Calculated properties

Compound	Space group	Theory	Result
copper cadmium aluminum selenide (CuCdAlSe3)	Cm, monoclinic	SevenNet-l3i5 (machine-learned potential)	unit cell volume 295.1 Å³; number of formula units Z 2
CuAu-type copper indium selenide	-	PET-MAD-S 1.6 (machine-learned potential)	unit cell volume 98.30 Å³; number of formula units Z 1
calcium beryllium arsenide (CaBe2As2)	P-3m1, trigonal	r2SCAN	unit cell volume (5 atoms) 88.20 Å³
Hf-Pd-Ni-Al compound Hf2PdNi3Al2	P3m1, trigonal	r2SCAN+rVV10	unit cell volume (8 atoms) 118.0 Å³
SrAuP	I-4m2	r2SCAN	unit cell volume 279.6 Å³; number of formula units Z 4
Hg2Cd3S4Te	Imm2, orthorhombic	r2SCAN+D3(BJ)	unit cell volume 539.0 Å³; number of formula units Z 2; volume per atom 26.95 Å³
Ti-Cu compound Ti7Cu	I4/mmm, tetragonal	PET-OMat-S (machine-learned potential)	unit cell volume (16 atoms) 264.1 Å³
Ca-Zn compound CaZn2	P6/mmm, hexagonal	r2SCAN	unit cell volume (3 atoms) 64.66 Å³; volume per atom 21.55 Å³